Crystal  Theory  Unit-cell volume [Å³]  Number of formula units Z
zinc-blende SiGe  GGA-PBEsol  170.1  4